DFT results

| Crystal | Space group | System | Functional | Result |
|---|---|---|---|---|
| NOP | P3_2 | - | TM | calculated smallest direct gap 5.898 eV |
| KCoTe2 | R3m | - | ωB97X | calculated smallest direct gap 5.478 eV |
| Ba2Ga2O5 | C2/m | - | HSE | calculated smallest direct gap 4.527 eV |
| GaN6Sc2Y3 | C2/m | - | HSE | calculated smallest direct gap 1.504 eV |
| C3Sc4 | I-43d | ε_biax = +1% in the (001) plane | HSE | calculated smallest direct gap 1.054 eV; energy relative to the unstrained cell 1.935 meV/atom; mean in-plane stress, positive in tension 2.322 GPa |
| HfS8Sn2Ti | C2/m | ε_biax = +2.4% in the (001) plane | HSE | calculated smallest direct gap 0.791 eV; energy relative to the unstrained cell 7.646 meV/atom; mean in-plane stress, positive in tension 2.343 GPa |
| AlAs5Ga2In2 | Imm2 | - | HISS | calculated smallest direct gap 1.363 eV |
| ordered Mg0.25Cd0.75Te | P3m1 | - | TM | calculated smallest direct gap 1.324 eV |